Computed values

At the r2SCAN, quasi-harmonic to first order, at constant pressure, with the electrons' part, if any level, cubic Zr₂Rh₆B in Fm-3m shows a heat capacity at constant pressure at 300 K by r2SCAN of 208.8 J/(mol K).
At the r2SCAN level, rhombohedral SrYMg₂Au₄ in R-3m shows an energy above hull of 42 meV/atom, a cohesive energy of 3.61 eV/atom, a states at Fermi level of 0.50 per eV per atom, an unenhanced Sommerfeld coefficient of 9.52 mJ/(mol K²), a density of 9.23 g/cm³ and a formation energy with spin-orbit coupling of -0.746 eV/atom.